Simulation summary

compound; symmetry; functional; result
AuBr7Te; P-1; r²SCAN+rVV10; "cell volume V 581.4 Å³; number of atoms in the cell 18"
aluminum diboride; R-3m; r2SCAN; "cell volume V (hexagonal axes, 18 atoms) 162.7 Å³; volume per atom 9.040 Å³"
ilmenite-type manganese metastannate; -; PBE; "cell volume V (hexagonal axes) 377.3 Å³; number of formula units Z 6; volume per atom 12.58 Å³"
B4Nb2NiZr; Pmmm; r2SCAN; cell volume V (8 atoms) 87.20 Å³
Ca2Fe2Ge2C; C2/m; r2SCAN; cell volume V (Z = 2) 232.4 Å³
HMn2N2Nb; P6_3/mmc; PBE; "cell volume V 106.2 Å³; number of atoms in the cell 12"
Al3Cu2Ni; P4/mmm; optPBE-vdW; cell volume V (6 atoms) 78.03 Å³
R-niobium pentoxide; -; SevenNet-l3i5 (machine-learned potential); "cell volume V (Z = 2) 205.8 Å³; volume per atom 14.70 Å³"
Cr2K3O8Rb; P-3m1; r2SCAN; cell volume V (14 atoms) 260.4 Å³
silver tetracyanoborate; P-43m; r2SCAN; cell volume V (Z = 1) 189.5 Å³
Au2CuZn3; Cmmm; r2SCAN; "cell volume V 175.8 Å³; number of formula units Z 2; volume per atom 14.65 Å³"
HgN3O6Tl; R3; r2SCAN; "cell volume V (hexagonal axes) 484.9 Å³; number of atoms in the cell 33"
FeLa2RuSi4; Amm2; MACE-MPA-0 (machine-learned potential); "cell volume V 300.2 Å³; number of atoms in the cell 16"
MgCdS2; P-4m2; r²SCAN+D4; "cell volume V (8 atoms) 190.0 Å³; volume per atom 23.75 Å³"
ordered Hf0.5Zr0.5Pd2; F-43m; vdW-DF; "cell volume V 434.8 Å³; number of atoms in the cell 24"
C2Ta3W; P3m1; RPBE; "cell volume V 82.78 Å³; number of formula units Z 1; volume per atom 13.80 Å³"
MgO2Sn; P4mm; LDA; "cell volume V 67.48 Å³; number of atoms in the cell 4; volume per atom 16.87 Å³"
IrMn2Pt; P4/mmm; r2SCAN; "cell volume V 56.60 Å³; number of formula units Z 1; volume per atom 14.15 Å³"
Ag2CsMn6Te8Tl; Pmc2_1; r²SCAN+rVV10; cell volume V (Z = 2) 1181 Å³
MnFeCoSi; F-43m; MACE-MPA-0 (machine-learned potential); "cell volume V 175.8 Å³; number of atoms in the cell 16"
MgSTe5Zn5; Pm; HSE06; cell volume V (Z = 1) 335.7 Å³
Sc4PBr5; C2/m; r²SCAN+rVV10; "cell volume V 479.4 Å³; number of formula units Z 2"
Cd2Mg2Se5Te3Zn4; Pm; PET-OMat-S+D3(BJ) (machine-learned potential); "cell volume V 434.4 Å³; number of formula units Z 1"
CdNi8; I4/mmm; PBEsol; cell volume V (18 atoms) 202.5 Å³
CdO4Sr3; Pm-3m; r2SCAN; "cell volume V (Z = 1) 129.0 Å³; volume per atom 16.13 Å³"
CsRbCu2BrCl3; Cm; PET-MAD-S 1.6 (machine-learned potential); "cell volume V (16 atoms) 453.4 Å³; volume per atom 28.34 Å³"
CoCr8; I4/mmm; PBEsol; "cell volume V 199.9 Å³; number of formula units Z 2"
GaSeTeTl; P4/mbm; MACE-MPA-0 (machine-learned potential); cell volume V (Z = 4) 488.6 Å³
Cl2CrF2Na2; P-1; r²SCAN+U; cell volume V (Z = 1) 127.8 Å³
NbP2Re; Pmm2; PBEsol; cell volume V (Z = 1) 58.24 Å³
Tl2SnAs2S6; P-3; PBE; cell volume V (Z = 1) 297.8 Å³
Pu; Fddd; PBEsol; cell volume V (8 atoms) 134.5 Å³